[DFT-r2SCAN] hexagonal Ga3Pu: maximum local magnetic moment = 5.00 μ_B, magnetization = 0.00 T, unsigned degree of spin polarisation at EF = 0.00 %, energy gain of the FM state over the most stable alternative spin configuration = -63 meV per magnetic atom
[r2SCAN+U+rVV10] titanium oxybromide [Pmmn], calculated at 600 K: median group speed of heat-carrying modes in the direction of poorest heat conduction = 1.5 km/s, κ-weighted median phonon lifetime for transport along the least conductive direction = 30 ps
[r2SCAN+rVV10 with HSE06 band edges] ordered GeSe0.5S0.5 [P2_1/m], nitrogen at the sulfur position, defect formation energy minimized over growth conditions (remark: further charges may be stable): formation energy with the Fermi level at midgap = 1.80 eV
[DFT-r2SCAN] Si3P4 [P2_1/m]: D_calc = 2.21 g/cm3, E_coh per atom = 4.06 eV/atom, electronic density of states at the Fermi level N(EF) = 0.003 per eV per atom